Compound; Symmetry; Method; Result
AgCrF6; P-1; r2SCAN+U+rVV10; "first-neighbor distance r(Cr–F) 1.78 Å; first-neighbor distance r(Ag–F) 2.09 Å"
triclinic Mn(H₂PO₄)₂·4H₂O; P-1, triclinic; r2SCAN+U+rVV10; "first-neighbor distance r(H–O) 0.97 Å; first-neighbor distance r(P–O) 1.50 Å; first-neighbor distance r(Mn–O) 2.13 Å"
hexagonal MnNbAs; P-62m, hexagonal; DFT (r2SCAN); "first-neighbor distance r(Mn–As) 2.46 Å; first-neighbor distance r(Nb–As) 2.69 Å"
orthorhombic Pd₃ZnO₆; Cmmm, orthorhombic; DFT (r2SCAN); "first-neighbor distance r(Pd–O) 1.95 Å; first-neighbor distance r(Zn–O) 2.15 Å"
rhombohedral CdCs₄Sb₂Cl₁₂; R-3m, rhombohedral; r2SCAN+rVV10; "first-neighbor distance r(Sb–Cl) 2.50 Å; first-neighbor distance r(Cd–Cl) 2.60 Å; first-neighbor distance r(Cs–Cl) 3.68 Å"
triclinic C₁₄H₁₀O₅; P-1, triclinic; r2SCAN+rVV10; "first-neighbor distance r(H–O) 1.01 Å; first-neighbor distance r(C–H) 1.08 Å; first-neighbor distance r(C–O) 1.24 Å; first-neighbor distance r(C–C) 1.38 Å"
trigonal PtNiBa₆; P-31c, trigonal; DFT (r2SCAN); "first-neighbor distance r(Ba–Ni) 3.15 Å; first-neighbor distance r(Ba–Pt) 3.16 Å"
monoclinic Al₄Y₃Ge₂; C2/m, monoclinic; DFT (r2SCAN); "first-neighbor distance r(Al–Ge) 2.46 Å; first-neighbor distance r(Y–Al) 3.13 Å"
BaNi2Si2; P4/nmm; DFT (r2SCAN); "first-neighbor distance r(Ni–Si) 2.27 Å; first-neighbor distance r(Ba–Ni) 3.42 Å"
monoclinic In₇Sc₃; C2/m, monoclinic; DFT (r2SCAN); "first-neighbor distance r(Sc–In) 3.06 Å; first-neighbor distance r(In–In) 3.08 Å"
tetragonal MnCuAgF₆; P4₂nm, tetragonal; r2SCAN+U; "first-neighbor distance r(Mn–F) 1.86 Å; first-neighbor distance r(Cu–F) 1.90 Å; first-neighbor distance r(Ag–F) 2.22 Å"
Sr2IrCuIn4; Amm2; DFT (r2SCAN); "first-neighbor distance r(Cu–In) 2.71 Å; first-neighbor distance r(Ir–In) 2.77 Å; first-neighbor distance r(Sr–Ir) 3.10 Å; first-neighbor distance r(Sr–Cu) 3.13 Å"